{"compound": "orthorhombic Sr₃PbS₄", "space_group": "Pmmm, #47", "method": "HSE", "calculated direct band gap [eV]": 2.95, "calculated band gap including spin-orbit coupling [eV]": 2.19, "calculated smallest same-k valence-to-conduction gap with SOC [eV]": 2.19}
{"compound": "monoclinic Ca₂HfMoO₆", "space_group": "P2₁/c, #14", "method": "HSE", "calculated direct band gap [eV]": 1.80}
{"compound": "rhombohedral CsClO₃ (cesium chlorate)", "space_group": "R3m, #160", "method": "HSE", "calculated direct band gap [eV]": 6.99, "calculated band gap including spin-orbit coupling [eV]": 6.96}
{"compound": "ilmenite nickel titanate", "space_group": "R3̄, #148", "method": "r2SCAN0", "calculated direct band gap [eV]": 5.72}
{"compound": "monoclinic CaEu₂UO₆", "space_group": "P2₁/c, #14", "method": "HSE", "calculated direct band gap [eV]": 0.14}
{"compound": "trigonal KMnSbI₆", "space_group": "P312, #149", "method": "r2SCAN+U+rVV10", "calculated direct band gap [eV]": 2.63, "calculated band gap including spin-orbit coupling [eV]": 2.24}
{"compound": "monoclinic CrTeS₄", "space_group": "P2/m, #10", "method": "HSE", "calculated direct band gap [eV]": 0.75}
{"compound": "orthorhombic CrUS₃", "space_group": "Pnma, #62", "method": "HSE", "calculated direct band gap [eV]": 0.39}
{"compound": "C17H13NO", "space_group": "P-1", "method": "HSE", "calculated direct band gap [eV]": 2.93, "calculated band gap including spin-orbit coupling [eV]": 2.92}
{"compound": "HgCd2BeTe4", "space_group": "P21", "method": "r2SCAN+rVV10", "calculated direct band gap [eV]": 1.00}
{"compound": "Zn2Pd3O8", "space_group": "C2/m", "method": "HSE", "calculated direct band gap [eV]": 2.68, "calculated band gap including spin-orbit coupling [eV]": 2.52}
{"compound": "Li3TlNb8O22", "space_group": "P1", "method": "r2SCANh", "calculated direct band gap [eV]": 3.23, "calculated band gap including spin-orbit coupling [eV]": 3.17, "crystal density [g cm⁻³]": 5.28, "energy relative to competing phases [meV atom⁻¹]": 37}
{"compound": "monoclinic Li₃Mn₂US₆", "space_group": "C2/m, #12", "method": "HSE", "calculated direct band gap [eV]": 2.13}
{"compound": "orthorhombic Sr₂Al₆O₁₁", "space_group": "Pnnm, #58", "method": "HSE", "calculated direct band gap [eV]": 5.93}
{"compound": "tetragonal Ba₃Zr₂O₇", "space_group": "I4/mmm, #139", "method": "HSE", "calculated direct band gap [eV]": 4.86, "calculated band gap including spin-orbit coupling [eV]": 4.70}
{"compound": "beta-Y2Si2O7", "space_group": "C2/m", "method": "HSE", "calculated direct band gap [eV]": 6.60, "calculated band gap including spin-orbit coupling [eV]": 6.61}